DFT results

- MgCu8Sn3 [P3m1]: DFT-r2SCAN magnesium electric field gradient (Vzz) -0.35 ×10²¹ V/m², quadrupole asymmetry parameter for magnesium 0.00, magnitude of the Mg quadrupole coupling constant 1.71 MHz, position of the highest-frequency peak in the magnesium NQR spectrum 0.512 MHz
- Ga2Ag5 [C2/c, monoclinic]: DFT-r2SCAN gallium electric field gradient (Vzz) -2.07 ×10²¹ V/m², quadrupole asymmetry parameter for gallium 0.57, magnitude of the Ga quadrupole coupling constant 8.57 MHz, position of the highest-frequency peak in the gallium NQR spectrum 4.51 MHz
- DyAlO3 [Pnma]: DFT-r2SCAN aluminum electric field gradient (Vzz) 0.36 ×10²¹ V/m², quadrupole asymmetry parameter for aluminum 0.48, magnitude of the Al quadrupole coupling constant 1.27 MHz, position of the highest-frequency peak in the aluminum NQR spectrum 0.366 MHz
- Sn2InCo3 [P6/mmm, hexagonal]: DFT-r2SCAN cobalt electric field gradient (Vzz) -3.62 ×10²¹ V/m², quadrupole asymmetry parameter for cobalt 0.98, magnitude of the Co quadrupole coupling constant 36.7 MHz, position of the highest-frequency peak in the cobalt NQR spectrum 7.05 MHz, indium electric field gradient (Vzz) 37.5 ×10²¹ V/m², quadrupole asymmetry parameter for indium 0.10
- Hf2TaFe3 [P4/mmm]: DFT-r2SCAN hafnium electric field gradient (Vzz) -5.03 ×10²¹ V/m², quadrupole asymmetry parameter for hafnium 0.94, magnitude of the Hf quadrupole coupling constant 410 MHz, position of the highest-frequency peak in the hafnium NQR spectrum 79.6 MHz, tantalum electric field gradient (Vzz) -4.53 ×10²¹ V/m², quadrupole asymmetry parameter for tantalum 0.14
- Ag2Sc2Y [P4/mbm, tetragonal]: DFT-r2SCAN yttrium electric field gradient (Vzz) 7.30 ×10²¹ V/m², quadrupole asymmetry parameter for yttrium 0.00, scandium electric field gradient (Vzz) -1.90 ×10²¹ V/m², quadrupole asymmetry parameter for scandium 0.70, magnitude of the Sc quadrupole coupling constant 10.1 MHz, position of the highest-frequency peak in the scandium NQR spectrum 2.06 MHz
- CuPtPdRh [P4mm, tetragonal]: DFT-r2SCAN copper electric field gradient (Vzz) -0.05 ×10²¹ V/m²
- Cs2ZnFe3F12 [C2/m]: r²SCAN+U cesium electric field gradient (Vzz) -1.00 ×10²¹ V/m², quadrupole asymmetry parameter for cesium 0.98, magnitude of the Cs quadrupole coupling constant 0.083 MHz, position of the highest-frequency peak in the cesium NQR spectrum 0.016 MHz, zinc electric field gradient (Vzz) -2.58 ×10²¹ V/m², quadrupole asymmetry parameter for zinc 0.39
- K2ZnGeF6 [R-3]: DFT-r2SCAN fluorine electric field gradient (Vzz) 7.74 ×10²¹ V/m², quadrupole asymmetry parameter for fluorine 0.02
- ScAg2Zn10 [Fmmm]: DFT-r2SCAN scandium electric field gradient (Vzz) 0.62 ×10²¹ V/m², quadrupole asymmetry parameter for scandium 0.04, magnitude of the Sc quadrupole coupling constant 3.29 MHz, position of the highest-frequency peak in the scandium NQR spectrum 0.704 MHz, silver electric field gradient (Vzz) 5.39 ×10²¹ V/m², quadrupole asymmetry parameter for silver 0.68
- Ga4AgPd [Fddd, orthorhombic]: DFT-r2SCAN gallium electric field gradient (Vzz) 6.26 ×10²¹ V/m², quadrupole asymmetry parameter for gallium 0.37, magnitude of the Ga quadrupole coupling constant 25.9 MHz, position of the highest-frequency peak in the gallium NQR spectrum 13.2 MHz
- NiCoAs2S2 [P21]: DFT-r2SCAN nickel electric field gradient (Vzz) -2.05 ×10²¹ V/m², quadrupole asymmetry parameter for nickel 0.19, magnitude of the Ni quadrupole coupling constant 8.05 MHz, position of the highest-frequency peak in the nickel NQR spectrum 4.05 MHz, cobalt electric field gradient (Vzz) -2.19 ×10²¹ V/m², quadrupole asymmetry parameter for cobalt 0.15